## TaWGe [P4/nmm, tetragonal]
HSE06 hybrid DFT results
unit cell volume: 97.78 Å³
number of atoms in the cell: 6

## K3Fe2S4 [P1]
r2SCAN meta-GGA results
unit cell volume: 240.2 Å³
number of formula units Z: 1

## PbBiCuFe₂S₆ [Cm, monoclinic]
r2SCAN meta-GGA results
unit cell volume (44 atoms): 953.0 Å³
volume per atom: 21.66 Å³

## Li2CaCeTe4 [P2/m]
r²SCAN+rVV10 results
unit cell volume: 233.4 Å³
number of atoms in the cell: 8

## Na6(BO4)(BO3) [P21]
HSE06 hybrid DFT results
unit cell volume (Z = 2): 360.3 Å³
volume per atom: 12.01 Å³

## Zr₂Pt₃S₅Se₅ [P3m1, trigonal]
rev-vdW-DF2 results
unit cell volume (15 atoms): 321.8 Å³

## VPd₇ [Fm3̄m, cubic]
r2SCAN meta-GGA results
unit cell volume (32 atoms): 474.6 Å³
volume per atom: 14.83 Å³

## PdMg₃ [Pm3̄m, cubic]
SevenNet-0 (machine-learned potential) results
unit cell volume (Z = 1): 73.68 Å³
volume per atom: 18.42 Å³

## ScS₂ [Immm, orthorhombic]
r2SCAN meta-GGA results
unit cell volume (12 atoms): 232.9 Å³

## HfO2 [Pca21]
SevenNet-l3i5 (machine-learned potential) results
unit cell volume: 135.3 Å³
number of atoms in the cell: 12
volume per atom: 11.27 Å³

## V₂WO₈ [Cm, monoclinic]
MS-PBEl results
unit cell volume (22 atoms): 303.2 Å³

## SrPdAl [Cmcm, orthorhombic]
r2SCAN meta-GGA results
unit cell volume (12 atoms): 272.2 Å³

## BaAg₂Pb [R3̄m, rhombohedral]
DFT (PBEsol) results
unit cell volume (hexagonal axes): 345.6 Å³
number of formula units Z: 3
volume per atom: 28.80 Å³

## full-Heusler TiNi₂In
r2SCAN meta-GGA results
unit cell volume: 223.8 Å³
number of formula units Z: 4

## FeNi [Pm3̄m, cubic]
DFT (PBEsol) results
unit cell volume (2 atoms): 22.34 Å³
volume per atom: 11.17 Å³

## CaGeH₆ [R3̄, rhombohedral]
rMS-RPBEl results
unit cell volume (hexagonal axes, Z = 3): 273.0 Å³

## Al₂Si₃O₈F₂ [P1, triclinic]
r2SCAN meta-GGA results
unit cell volume (Z = 1): 176.4 Å³

## Zn4S3Te [P3m1]
MACE-MPA-0 (machine-learned potential) results
unit cell volume: 178.4 Å³
number of formula units Z: 1

## Ge₂Se₃ [R3̄m, rhombohedral]
r²SCAN+rVV10 results
unit cell volume (hexagonal axes, Z = 3): 331.9 Å³

## wurtzite ZnO [P63mc]
LAK results
unit cell volume: 48.96 Å³
number of formula units Z: 2

## RbMnO2 [Cmcm]
r²SCAN+U+rVV10 results
unit cell volume: 223.4 Å³
number of formula units Z: 4
volume per atom: 13.96 Å³

## Ba₄N₂HCl [R3̄m, rhombohedral]
HSE06 hybrid DFT results
unit cell volume (hexagonal axes): 619.5 Å³
number of formula units Z: 3

## CrSeCl [P3̄m1, trigonal]
r²SCAN+rVV10 results
unit cell volume: 127.4 Å³
number of formula units Z: 2

## RePt₃ [P6₃/mmc, hexagonal]
r2SCAN meta-GGA results
unit cell volume (Z = 2): 120.8 Å³

## AuAsF₆ [C2/c, monoclinic]
r2SCAN meta-GGA results
unit cell volume: 468.8 Å³
number of atoms in the cell: 32

## AcCuNb₂O₇ [P4/mmm, tetragonal]
r2SCAN meta-GGA results
unit cell volume (11 atoms): 180.1 Å³

## TiMoC [R3m, rhombohedral]
DFT-LDA results
unit cell volume (hexagonal axes): 110.1 Å³
number of formula units Z: 3

## orthorhombic calcium metagermanate perovskite
r²SCAN+D4 results
unit cell volume (Z = 4): 205.8 Å³

## ZrBeSi [P6₃/mmc, hexagonal]
DFT (PBEsol) results
unit cell volume: 85.38 Å³
number of formula units Z: 2

## hcp aluminum
DFT (PBEsol) results
unit cell volume (2 atoms): 32.63 Å³

## NbMoSe₃Te [P3m1, trigonal]
rev-vdW-DF2 results
unit cell volume (Z = 1): 134.4 Å³

## RbBaSb [P63/mmc]
r2SCAN meta-GGA results
unit cell volume: 250.3 Å³
number of atoms in the cell: 6